First-principles data

r²SCAN run on CuGd3SiS7 in P63, No. 173, 600 K finished: median phonon MFP for thermal transport = 24 nm, median group velocity of heat-carrying phonons = 2.4 km s⁻¹, median lifetime of heat-carrying phonons = 8.2 ps